First-principles data

formula, functional, absolute RPA energy difference relative to the ZrBeSi-type structure [meV per atom]
half-Heusler RhScTe, derived from the RPA on a second structure type (on r²SCAN's orbitals), 333